Computed values

| formula | symmetry | measured | method | maximum polar-mode LO frequency ω_LO [cm^-1] |
|---|---|---|---|---|
| RbGdS2 | R-3m | - | r2SCAN+rVV10 and HSE06 | 293 |
| InSe3 | P1 | - | r2SCAN and r2SCAN+rVV10 | 239 |
| B6P | R-3m | - | r2SCAN | 994 |
| tetragonal ZnPt(CN)4 | P4_2/mcm, No. 132 | - | r2SCAN | 2257 |
| orthorhombic SiO2 | C222_1, No. 20 | - | r2SCAN | 1283 |
| type-II clathrate Ge | Fd-3m, No. 227 | Ge (cubic, Fd-3m): zone-centre LO phonon = 9 THz | r2SCAN | 281 |
| monoclinic Tl2MoO4 | C2, No. 5 | - | r2SCAN | 903 |
| α-Co2P2O7 | - | - | r2SCAN+U and HSE06 | 1242 |
| rhombohedral TlBiS2 | R-3m, No. 166 | - | r2SCAN and r2SCAN+rVV10 | 241 |
| orthorhombic Y2HfO5 | Pnma, No. 62 | - | r2SCAN | 771 |
| monoclinic MnFe(PO4)2 | P2_1/m, No. 11 | - | r2SCAN+U and HSE06 | 1229 |
| pyrochlore Nd2Pt2O7 | - | - | r2SCAN | 636 |
| triclinic CaZn2(PO4)2 | P-1, No. 2 | - | r2SCAN | 1196 |